{"formula": "cubic ZnS(110)/RuSi(110)", "xc": "r2SCAN+rVV10", "work of separation [J/m2]": 1.38, "minimum interfacial distance [Å]": 2.18, "interface dipole Δ [eV]": -0.720}
{"formula": "rhombohedral InTaF6", "sg": "R-3m", "xc": "HSE06", "calculated E_gap [eV]": 4.8}
{"formula": "tetragonal CaCr2P2", "sg": "I4/mmm", "case": "(101) surface plane, top layer P, then Cr", "xc": "r2SCAN", "work function φ [eV]": 4.5}
{"formula": "CdTe(110)/GaAs(110)", "xc": "r2SCAN+rVV10", "work of separation [J/m2]": 0.400, "minimum interfacial distance [Å]": 2.54, "interface dipole Δ [eV]": -0.179}
{"formula": "hexagonal YTaB4", "sg": "P6/mmm", "xc": "r2SCAN", "Eliashberg coupling constant λ": 0.21, "Σλ_ν/λ for the three lowest phonon branches (ν = 1–3) [%]": 32, "superconducting transition temperature [K]": 0.00, "anisotropic superconducting transition temperature [K]": 0.00, "phonon-enhanced Sommerfeld coefficient [mJ/(K² mol of formula units)]": 2.4, "spin-summed density of states at the Fermi energy [per eV per atom]": 0.14}
{"formula": "orthorhombic Ba2YGaTe5", "sg": "Cmc21", "xc": "r2SCAN", "enthalpy of formation [eV/atom]": -1.6}
{"formula": "tetragonal Pb9TiO11", "sg": "P4", "xc": "r2SCAN+rVV10 shifted to the HSE06 gap", "refractive index extrapolated to infinite wavelength": 2.47, "optical dielectric constant": 6.08, "refractive index at a wavelength of 589 nm": 2.63, "double refraction at long wavelengths": 0.135, "birefringence at 589 nm": 0.166, "E_onset (direct absorption, α = 1/μm) [eV]": 3.08}
{"formula": "orthorhombic CrOCl", "sg": "Pmmn", "case": "600 K", "xc": "r2SCAN+U+rVV10", "median speed of the phonons responsible for heat conduction along the easiest heat-flow direction [km s⁻¹]": 3.5, "τ_median of heat carriers along the axis of largest κ [ps]": 5.7}
{"formula": "Co2CuAl4", "sg": "R-3m", "xc": "PBEsol+DMFT", "largest paramagnetic-state d-shell local moment at long times [Bohr magnetons]": 0.081, "maximum equal-time d-shell moment [Bohr magnetons]": 1.297, "quasiparticle mass renormalisation": 1.222}
{"formula": "triclinic Gd3AlCrS7", "sg": "P1", "xc": "r2SCAN", "magnetic moment per atom [μB per atom]": 0.6}
{"formula": "K2PbGeBr6", "sg": "R3", "case": "at 1.5 GPa", "xc": "PBEsol", "V/N [Å³/atom]": 32}
{"formula": "monoclinic AgInMoO5", "sg": "C2/c", "xc": "r2SCAN", "hole eff. mass (b direction) [mₑ]": 4.6, "hole eff. mass (7° from bc-plane normal) [mₑ]": 5.5, "hole effective mass at 7° from the c axis [mₑ]": 13}
{"formula": "FeZn", "sg": "P4/mmm", "case": "(100) surface", "xc": "r2SCAN", "surface energy σ [J/m2]": 2.0}
{"formula": "orthorhombic V3W2Cr", "sg": "Cmmm", "xc": "r2SCAN + spin-orbit coupling", "orbital moment of W for c-axis magnetisation [Bohr magnetons]": -0.010, "orbital moment of Cr for c-axis magnetisation [Bohr magnetons]": -0.021, "Cr orbital magnetic moment (spin quantization axis along b) [Bohr magnetons]": -0.021}
{"formula": "HfO2", "case": "interstitial Ni (Ni(i)) diffusion, monoclinic, neutral", "xc": "RPA+ on r2SCAN's orbitals", "remark": "this method missed its lab check", "diffusion barrier in the (1 0 0) plane [eV]": 2.04}
{"formula": "orthorhombic AlGaS2Te", "sg": "Pmm2", "case": "applied [100]–[001] shear of +3%", "xc": "r2SCAN+rVV10", "calculated E_gap [eV]": 2.6}
{"formula": "AgBiSF2", "sg": "Cmcm", "xc": "r2SCAN", "wavenumber of the most intense infrared band [1/cm]": 103, "absolute infrared intensity of the most intense band [km/mol]": 605, "combined IR intensity of all vibrational modes [km/mol]": 1739, "wavenumber of the highest-lying longitudinal polar phonon [1/cm]": 393}
{"formula": "tetragonal La5Ru2Ge", "sg": "I4/mcm", "xc": "r2SCAN", "La 5d partial density of states at the Fermi level per eV per La atom": 0.93, "La 4f partial density of states at the Fermi level per eV per La atom": 0.10, "Ru 4d partial density of states at the Fermi level per eV per Ru atom": 0.43, "Ge 4s partial density of states at the Fermi level per eV per Ge atom": 0.027, "Ge 4p partial density of states at the Fermi level per eV per Ge atom": 0.26}
{"formula": "La2CuAu3Al4", "sg": "P-4m2", "xc": "r2SCAN", "bare Drude plasma energy [eV]": 4.67, "lowest of the three principal unscreened plasma energies [eV]": 3.48, "energy of the lowest-lying plasmon [eV]": 12.79, "LSPR quality factor −ε′/ε″ (λ = 633 nm)": 0.28, "solar absorptance αs (opaque) [%]": 39, "visible transmittance T_vis at a film thickness of 10 nm [%]": 32}
{"formula": "orthorhombic Ta6NbW5", "sg": "Immm", "xc": "r2SCAN", "bulk modulus B0 [GPa]": 244}
{"formula": "monoclinic C12H8FeN10", "sg": "C2/m", "xc": "r2SCAN+rVV10", "remark": "without LO-TO splitting", "highest phonon wavenumber at q = 0 (without LO–TO splitting) [1/cm]": 3240}
{"formula": "rhombohedral TlAg(CO3)2", "sg": "R-3", "xc": "r2SCAN + spin-orbit coupling", "r²SCAN energy gap with spin-orbit interaction [eV]": 1.10}
{"formula": "hexagonal BBr3", "sg": "P63/m", "xc": "r2SCAN+rVV10", "electric field gradient Vzz at B [×10²¹ V/m²]": 2.24, "B quadrupolar asymmetry parameter ηQ": 0.00, "B NQCC (absolute value) [MHz]": 2.20, "highest-frequency B NQR line [MHz]": 1.10, "electric field gradient Vzz at Br [×10²¹ V/m²]": 46.3, "Br quadrupolar asymmetry parameter ηQ": 0.50}
{"formula": "monoclinic Ca4Hf4O11", "sg": "Pm", "case": "(010) surface plane, top layer a half layer of Ca2O, then 2 O, from the bulk band edges", "xc": "HSE06", "VBM depth below vacuum [eV]": 3.4}